formula; symmetry; method; remark; result
Cu3 Mn1 S2 Te2; No. 35; r²SCAN; -; "unit cell volume (16 atoms) 356.5 Å³; volume per atom 22.28 Å³"
Na4HgAs2; R-3m; PET-OMat-S (machine-learned potential); -; cell volume V (hexagonal axes, 21 atoms) 608.7 Å³
rock-salt MgS; Fm-3m; HSEsol; -; "unit cell volume (8 atoms) 137.9 Å³; volume per atom 17.24 Å³"
Ca10Ge16B6O51; Pba2; LDA; -; unit-cell volume (166 atoms) 1816 Å³
Nb1 Zn2; No. 227; PBE; -; unit cell volume (Z = 8) 363.4 Å³
C2 Mg1; No. 12; HSE06; -; "volume of the unit cell 145.2 Å³; number of formula units Z 4"
Ir5Ni; P4/mmm; r²SCAN; -; volume of the conventional unit cell (Z = 1) 82.11 Å³
wurtzite-derived Zn2SbN3; -; r²SCAN; -; "cell volume V 309.8 Å³; number of formula units Z 4"
B1 Ni1; No. 141; SCAN; -; "unit cell volume 125.6 Å³; number of atoms in the cell 16"
Gd1 Pt2 Sr1; No. 59; r²SCAN; -; "unit cell volume 196.6 Å³; number of atoms in the cell 8"
In1 N1 Sn3; No. 221; HSE06; -; "volume of the unit cell 110.6 Å³; number of atoms in the cell 5; volume per atom 22.11 Å³"
hexagonal Sc3In; -; r²SCAN; -; cell volume V (8 atoms) 185.2 Å³
Li2Hg2PSb; R3m; SevenNet-0 (machine-learned potential); doubtful: it relaxed to a cell whose proportions differ from the given one's by over 8%; "unit cell volume (hexagonal axes) 410.0 Å³; number of formula units Z 3"
Ag1 W3; No. 221; PET-OMat-S (machine-learned potential); -; cell volume (Z = 1) 64.72 Å³
Ag2 P2 Si1; No. 122; HSE06; -; cell volume V (Z = 4) 377.6 Å³
Fe1 La1 Ni4; No. 187; CHGNet 0.3.0 (machine-learned potential); -; "unit-cell volume 87.22 Å³; number of formula units Z 1"